C₁₂H₁₀ClFN₂O₂ [P1̄]
functional: r2SCAN+rVV10
volume: 10.0 Å³/atom